{"formula": "Ti4NbFe5", "sg": "P4/mmm", "xc": "DFT-r2SCAN", "remark": "metallic, and in good metals electrons carry most of the heat", "bulk over shear modulus": 2.00, "longitudinal sound speed [km/s]": 6.59, "transverse sound speed [km/s]": 3.61, "mean sound speed [km/s]": 4.02, "Debye temperature [K]": 508, "minimum lattice thermal conductivity [W/(m K)]": 1.4}